DFT results

formula, symmetry, functional, result
lanthanum nickel arsenide LaNi6As4, P-6m2, r2SCAN meta-GGA, volume of the unit cell (11 atoms) 156.0 Å³; volume per atom 14.18 Å³
MnP-type IrSi, Pnma, BEEF-vdW, volume of the unit cell (8 atoms) 115.2 Å³; volume per atom 14.40 Å³